First-principles data

TaIrRhZn [I-4m2] by LDA => volume of the conventional unit cell (Z = 2) 114.1 Å³, volume per atom 14.26 Å³
Y2ScN3 [C2/m] by r2SCAN => cell volume 331.9 Å³, number of formula units Z 4, volume per atom 13.83 Å³
shandite-type Ni3Sn2S2 [R-3m] by r2SCAN => volume of the conventional unit cell (hexagonal axes) 342.0 Å³, number of formula units Z 3
TaMo4N5 [Amm2] by r2SCAN => unit cell volume 204.4 Å³, number of atoms in the cell 20
Zn5S2SeTe2 [Cm] by r2SCAN => cell volume V 470.6 Å³, number of atoms in the cell 20
YCu2BeSi [I4mm] by PBE => unit cell volume 149.9 Å³, number of formula units Z 2
TiSnO4 [Cmmm] by SevenNet-0 (machine-learned potential) => unit cell volume 139.9 Å³, number of formula units Z 2
Ni3HgAl2 [P4/mmm] by PBEsol => unit cell volume 76.98 Å³, number of atoms in the cell 6
Ga2AsBi [I-42d] by PET-OMAD-S (machine-learned potential) => volume of the unit cell (16 atoms) 428.1 Å³
Ba2AuO2Cl [R-3m] by HSE06 => unit-cell volume (hexagonal axes) 469.4 Å³, number of formula units Z 3
WTa5Al2 [P-4m2] by rMS-RPBEl => cell volume (8 atoms) 135.3 Å³
nickel monoboride [Cmcm] by vdW-DF-cx => volume of the conventional unit cell 63.60 Å³, number of atoms in the cell 8
BaCa2PbO [P4/mmm] by PBE => conventional cell volume (5 atoms) 135.8 Å³
alpha-krypton(II) fluoride [I4/mmm] by r2SCAN+rVV10 => volume of the unit cell (6 atoms) 103.9 Å³, volume per atom 17.31 Å³
Zn2GeO3 [P-1] by r2SCAN => unit cell volume (Z = 2) 164.5 Å³, volume per atom 13.71 Å³
ScNi5 [P6/mmm] by PET-OMat-S (machine-learned potential) => cell volume V (6 atoms) 76.63 Å³
Mn3Ir5 [Cmmm] by r2SCAN => unit cell volume 220.5 Å³, number of formula units Z 2, volume per atom 13.78 Å³
scheelite-type lutetium lithium fluoride by PBE0 => unit cell volume (24 atoms) 278.9 Å³
copper(I) orthovanadate [I-42m] by MACE-MPA-0 (machine-learned potential) => unit-cell volume (Z = 2) 195.5 Å³
BaPdAlIn [R3m] by r2SCAN => cell volume V (hexagonal axes) 326.8 Å³, number of atoms in the cell 12, volume per atom 27.23 Å³
Hf4AuSb [C2/m] by r2SCAN => unit-cell volume (12 atoms) 251.9 Å³, volume per atom 20.99 Å³
TaPI [P-6m2] by r2SCAN+D3(BJ) => unit cell volume (Z = 4) 278.4 Å³
HgInGa4Te8 [P-42m] by r2SCAN => volume of the unit cell 462.3 Å³, number of atoms in the cell 14
Ag2SnTe3 [Cc] by PBEsol => volume of the unit cell (Z = 4) 775.9 Å³, volume per atom 32.33 Å³
AlO [I4/mmm] by r2SCAN => unit-cell volume (8 atoms) 101.8 Å³
Cu2OSe [P3m1] by MACE-MPA-0 (machine-learned potential) => unit cell volume 182.8 Å³, number of atoms in the cell 12, volume per atom 15.24 Å³
Sb4Se5S [R-3m] by r2SCAN+rVV10 => volume of the conventional unit cell (hexagonal axes) 800.1 Å³, number of formula units Z 3, volume per atom 26.67 Å³
TbMg4O(BO3)3 [Cm] by r2SCAN => unit cell volume 364.7 Å³, number of formula units Z 2
HgCdCl2 [R-3m] by r2SCAN+rVV10 => cell volume V (hexagonal axes) 370.4 Å³, number of formula units Z 3
RbSr3Cu12O16 [C2/m] by HSE06 => conventional cell volume 908.2 Å³, number of atoms in the cell 64
Sc2RuIn [P4/mmm] by r2SCAN+rVV10 => conventional cell volume 76.40 Å³, number of formula units Z 1, volume per atom 19.10 Å³
HfSnS4 [Imma] by PET-OMat-S (machine-learned potential) => unit cell volume 575.6 Å³, number of atoms in the cell 24